Calculated properties

SrZnSbF (space group P4/nmm) by PBEsol -> volume of the conventional unit cell (8 atoms) 169.1 Å³, volume per atom 21.14 Å³
cubic Ba2CaWO6 by HSEsol -> unit cell volume (Z = 4) 575.6 Å³
BC8 Si by GFN1-xTB (tight binding) -> volume of the unit cell (16 atoms) 322.6 Å³
strontium aluminum indium sulfide Sr2AlIn3S8 (space group Pm) by PBE -> unit cell volume 366.5 Å³, number of formula units Z 1
intermetallic Ir4Sn3Pb5 (space group P-43m) by optB86b-vdW -> volume of the conventional unit cell (Z = 1) 281.6 Å³
PdNiAuIn (space group Pmmm) by rev-vdW-DF2 -> unit cell volume 62.79 Å³, number of atoms in the cell 4, volume per atom 15.70 Å³
Rb2MgGeTe4 (space group I-42m) by r²SCAN -> volume of the unit cell 574.3 Å³, number of formula units Z 2, volume per atom 35.89 Å³
B6Sb (space group R-3m) by r²SCAN -> unit cell volume (hexagonal axes, 42 atoms) 434.8 Å³, volume per atom 10.35 Å³
Al4P2AsSb (space group Cm) by MACE-MPA-0 (machine-learned potential) -> cell volume (16 atoms) 371.3 Å³
potassium platinum oxide KPt2O3 (space group R-3m) by optB86b-vdW -> unit cell volume (hexagonal axes, 36 atoms) 621.7 Å³
strontium calcium telluride SrCaTe2 (space group R-3m) by r²SCAN -> cell volume (hexagonal axes) 420.2 Å³, number of formula units Z 3
barium nickel fluoride Ba5Ni5F29 (space group P1) by r2SCAN+U -> unit cell volume 633.4 Å³, number of atoms in the cell 39, volume per atom 16.24 Å³
YBi4 (space group R-3m) by r²SCAN -> unit cell volume (hexagonal axes) 504.9 Å³, number of formula units Z 3
monoclinic TiO by r²SCAN -> unit cell volume 214.0 Å³, number of atoms in the cell 20
Ti4GeC2S (space group P-6m2) by PBEsol -> unit-cell volume 100.5 Å³, number of formula units Z 1, volume per atom 12.57 Å³
Li6ZnGeSi2Te2Se8 (space group P2_1) by r2SCAN+rVV10 -> unit cell volume 965.2 Å³, number of atoms in the cell 40